{"formula": "β-mercury sulfide (HgS)", "lab value": "heat capacity = 48.8 J/(mol K) (sphalerite, 300 K), standard entropy = 83.3 J/(mol K) (β (metacinnabar, zincblende), 298 K)", "xc": "GGA-PBEsol", "overall Grueneisen parameter (T = 300 K)": 0.337, "C_p at 300 K [J/(mol K)]": 47.00, "absolute entropy at 298.15 K [J/(mol K)]": 87.46}
{"formula": "ordered SrSe₀.₅S₀.₅", "sg": "#123", "xc": "PET-OMAD-S (machine-learned potential)", "direction-averaged CLTE at 300 K [×10⁻⁶ K⁻¹]": 13.42, "overall Grueneisen parameter (T = 300 K)": 1.380, "C_p at 300 K [J/(mol K)]": 48.84, "absolute entropy at 298.15 K [J/(mol K)]": 75.94}
{"formula": "B3 zinc oxide (ZnO)", "lab value": "ZnO (P63mc): linear thermal expansion coefficient = 3 10⁻⁶/K (ceramic, 298 K, 0.5% porosity), Grüneisen parameter = 0.81; ZnO (zincite, P63mc): heat capacity = 40.25 J/(mol K) (298 K), standard entropy = 43.64 J/(mol K) (298 K)", "xc": "GGA-PBEsol", "direction-averaged CLTE at 300 K [×10⁻⁶ K⁻¹]": 3.451, "overall Grueneisen parameter (T = 300 K)": 0.534, "C_p at 300 K [J/(mol K)]": 40.26, "absolute entropy at 298.15 K [J/(mol K)]": 45.10}
{"formula": "ordered Sr₀.₇₅Ca₀.₂₅Te", "sg": "#221", "xc": "PET-OMAD-S (machine-learned potential)", "direction-averaged CLTE at 300 K [×10⁻⁶ K⁻¹]": 21.05, "overall Grueneisen parameter (T = 300 K)": 1.897, "C_p at 300 K [J/(mol K)]": 50.56, "absolute entropy at 298.15 K [J/(mol K)]": 89.60}